First-principles data

crystal  symmetry  method  remark  result
ZnGa4As4S  #160  DFT-r2SCAN  -  elastic constant C11 142 GPa; elastic constant C12 42.5 GPa; elastic constant C13 33.9 GPa; elastic constant C33 150 GPa; elastic constant C44 39.2 GPa; elastic constant C14 -12.5 GPa
Co2PdPt3  #123  DFT-r2SCAN  -  elastic constant C11 436 GPa; elastic constant C12 97.2 GPa; elastic constant C13 175 GPa; elastic constant C33 309 GPa; elastic constant C44 104 GPa; elastic constant C66 50.1 GPa
Al2Se3 (aluminum selenide)  #9  DFT-r2SCAN  -  elastic constant C46 -1.4 GPa
Sr(NH2)2 (strontium amide)  #14  DFT-r2SCAN  -  elastic constant C11 33.3 GPa; elastic constant C12 18.6 GPa; elastic constant C13 19.4 GPa; elastic constant C22 42.0 GPa; elastic constant C23 29.7 GPa; elastic constant C33 32.3 GPa
Pd9SnGe2  P4/mmm  DFT-r2SCAN  -  elastic constant C11 223 GPa; elastic constant C12 153 GPa; elastic constant C13 147 GPa; elastic constant C33 227 GPa; elastic constant C44 72.5 GPa; elastic constant C66 72.3 GPa
ZnInGaSe4  #82  r²SCAN+rVV10  -  elastic constant C11 63.8 GPa; elastic constant C12 39.8 GPa; elastic constant C13 31.5 GPa; elastic constant C33 62.0 GPa; elastic constant C44 30.4 GPa; elastic constant C66 39.7 GPa
Sn(SO4)2·2H2O  #14  r²SCAN+rVV10  -  elastic constant C11 79.0 GPa; elastic constant C12 10.9 GPa; elastic constant C13 22.1 GPa; elastic constant C22 41.0 GPa; elastic constant C23 27.0 GPa; elastic constant C33 61.3 GPa
Ba2Pt4Ga3Si  P-4m2  DFT-r2SCAN  elastically unstable  elastic constant C11 137 GPa; elastic constant C12 68.7 GPa; elastic constant C13 75.0 GPa; elastic constant C33 112 GPa; elastic constant C44 36.8 GPa; elastic constant C66 -3.9 GPa
Ti4Te5S  C2/m  DFT-r2SCAN  -  elastic constant C11 96.7 GPa; elastic constant C12 18.7 GPa; elastic constant C13 19.5 GPa; elastic constant C22 120 GPa; elastic constant C23 38.6 GPa; elastic constant C33 109 GPa
CuBe2GaSe4  I-42m  DFT-r2SCAN  -  elastic constant C11 113 GPa; elastic constant C12 55.0 GPa; elastic constant C13 57.1 GPa; elastic constant C33 116 GPa; elastic constant C44 55.1 GPa; elastic constant C66 53.8 GPa
RhF5 (rhodium pentafluoride)  #15  r²SCAN+rVV10  -  elastic constant C44 11.4 GPa; elastic constant C55 26.1 GPa; elastic constant C66 12.9 GPa; elastic constant C15 -7.7 GPa; elastic constant C25 1.0 GPa; elastic constant C35 -27.7 GPa
Fe4Ni  #87  DFT-r2SCAN  -  elastic constant C16 35.9 GPa
YHf2Ir2  #139  DFT-r2SCAN  -  elastic constant C11 192 GPa; elastic constant C12 122 GPa; elastic constant C13 122 GPa; elastic constant C33 225 GPa; elastic constant C44 22.9 GPa; elastic constant C66 64.2 GPa
CaY3Ir8  R3m  DFT-r2SCAN  -  elastic constant C11 324 GPa; elastic constant C12 151 GPa; elastic constant C13 140 GPa; elastic constant C33 335 GPa; elastic constant C44 76.3 GPa; elastic constant C14 -14.4 GPa
GdOF  R-3m  DFT-r2SCAN  -  elastic constant C11 230 GPa; elastic constant C12 102 GPa; elastic constant C13 98.3 GPa; elastic constant C33 207 GPa; elastic constant C44 74.5 GPa; elastic constant C14 18.7 GPa
BaGa2Sn3  P6/mmm  DFT-r2SCAN  elastically unstable  elastic constant C11 51.6 GPa; elastic constant C12 38.2 GPa; elastic constant C13 36.4 GPa; elastic constant C33 54.3 GPa; elastic constant C44 -3.4 GPa
CoSb2 (cobalt diantimonide)  #58  DFT-r2SCAN  -  elastic constant C44 52.4 GPa; elastic constant C55 91.6 GPa; elastic constant C66 110 GPa
TaW4  #87  DFT-r2SCAN  -  elastic constant C16 -12.7 GPa
PtSnTe  Pca21  DFT-r2SCAN  -  elastic constant C44 49.7 GPa; elastic constant C55 54.2 GPa; elastic constant C66 49.6 GPa
TaRu2Rh  P4/mmm  DFT-r2SCAN  -  elastic constant C11 418 GPa; elastic constant C12 237 GPa; elastic constant C13 235 GPa; elastic constant C33 412 GPa; elastic constant C44 209 GPa; elastic constant C66 192 GPa
Rb3CrF7  P4/mbm  r²SCAN+U  -  elastic constant C11 34.9 GPa; elastic constant C12 26.8 GPa; elastic constant C13 22.6 GPa; elastic constant C33 60.7 GPa; elastic constant C44 21.9 GPa; elastic constant C66 20.1 GPa
Ca5GeSe6  #12  r²SCAN+rVV10  -  elastic constant C44 46.3 GPa; elastic constant C55 46.2 GPa; elastic constant C66 36.9 GPa; elastic constant C15 -13.2 GPa; elastic constant C25 13.0 GPa; elastic constant C35 0.0 GPa
Zr2CuBi3  #115  DFT-r2SCAN  -  elastic constant C11 128 GPa; elastic constant C12 64.4 GPa; elastic constant C13 60.0 GPa; elastic constant C33 139 GPa; elastic constant C44 33.6 GPa; elastic constant C66 76.9 GPa
ordered Cd0.5Zn0.5Te  #156  r²SCAN+rVV10  -  elastic constant C11 68.5 GPa; elastic constant C12 35.2 GPa; elastic constant C13 29.1 GPa; elastic constant C33 89.5 GPa; elastic constant C44 14.4 GPa; elastic constant C14 0.4 GPa
Ca3YTi4O12  #6  r²SCAN+U  -  elastic constant C11 310 GPa; elastic constant C12 113 GPa; elastic constant C13 143 GPa; elastic constant C22 322 GPa; elastic constant C23 115 GPa; elastic constant C33 320 GPa
Hf2Pd2Au  Cmcm  DFT-r2SCAN  -  elastic constant C11 247 GPa; elastic constant C12 124 GPa; elastic constant C13 118 GPa; elastic constant C22 276 GPa; elastic constant C23 102 GPa; elastic constant C33 259 GPa
Ti4PdC2  #63  DFT-r2SCAN  -  elastic constant C44 86.8 GPa; elastic constant C55 105 GPa; elastic constant C66 128 GPa
Mg3PtAu  #69  DFT-r2SCAN  elastically unstable  elastic constant C11 175 GPa; elastic constant C12 56.6 GPa; elastic constant C13 64.1 GPa; elastic constant C22 120 GPa; elastic constant C23 48.8 GPa; elastic constant C33 134 GPa
BiSb7Te12  C2/m  r²SCAN+rVV10  -  elastic constant C44 20.6 GPa; elastic constant C55 20.6 GPa; elastic constant C66 28.2 GPa; elastic constant C15 -10.7 GPa; elastic constant C25 10.7 GPa; elastic constant C35 0.0 GPa
Th(NO3)2(OH)2·2H2O  #15  r²SCAN+rVV10  -  elastic constant C11 107 GPa; elastic constant C12 36.4 GPa; elastic constant C13 17.0 GPa; elastic constant C22 89.6 GPa; elastic constant C23 34.5 GPa; elastic constant C33 47.0 GPa
La3AuSiS7  #173  DFT-r2SCAN  -  elastic constant C11 114 GPa; elastic constant C12 40.4 GPa; elastic constant C13 46.3 GPa; elastic constant C33 116 GPa; elastic constant C44 32.9 GPa
ZrIrCu  Cmcm  DFT-r2SCAN  -  elastic constant C44 55.4 GPa; elastic constant C55 94.6 GPa; elastic constant C66 61.6 GPa